CsCu4Ni20Te4W4 in P4/mmm was studied in r2SCAN+rVV10, where its total spin moment equals 0.00 μB per formula unit.